DFT (r2SCAN) predicts that rhombohedral Ni<sub>3</sub>Cu<sub>2</sub> (space group R-3m) has a unit-cell volume (hexagonal axes) of 162.4 Å³ and a number of formula units Z of 3.